DFT results

Formula; Symmetry; Theory; Real dielectric function ε1(633 nm); Optical dielectric constant (imaginary part, 633 nm)
CoGa₅Sr; P4/mmm; r2SCAN; -5.0; 36